Comparing methods with experiment: entropy at 300 K

A15 V3Sn. Calculations give 120 J/(K mol V3Sn) with DFT (PBEsol) and 117.9 J/(K mol V3Sn) with PET-OMAD-S (machine-learned potential). Measurements give 124.7 J/(mol K) (standard entropy, cubic, 298 K).

bcc Ba. Calculations give 63.42 J/(K mol Ba) with DFT (PBE), 63.05 J/(K mol Ba) with PET-OMAD-S (machine-learned potential), 62.05 J/(K mol Ba) with DFT (LDA), 63.2 J/(K mol Ba) with DFT (r2SCAN) and 62.59 J/(K mol Ba) with DFT (PBEsol). Measurements give 62.5 J/(mol K) (standard entropy, 298.15 K), 63 J/(mol K) (standard entropy, 298 K) and 62.8 J/(mol K) (standard entropy, bcc, 298 K).

hydrophilite (CaCl2). Calculations give 108.4 J/(K mol CaCl2) with DFT (r2SCAN) and 111.7 J/(K mol CaCl2) with DFT (PBEsol). Measurements give 108.4 J/(mol K) (standard entropy, 298 K), 105 J/(mol K) (standard entropy, 298 K), 104.6 J/(mol K) (standard entropy, hydrophilite, 298.15 K) and 108 J/(mol K) (standard entropy, 298 K).

wurtzite BeO (P63mc). Calculations give 13.82 J/(K mol BeO) with DFT (r2SCAN), 14.2 J/(K mol BeO) with DFT (PBEsol), 14.43 J/(K mol BeO) with DFT (PBE) and 14.85 J/(K mol BeO) with PET-OMAD-S (machine-learned potential). Experiment gives 3.37 cal/(mol K) (standard entropy, hexagonal) and 13.8 J/(mol K) (standard entropy, 298 K).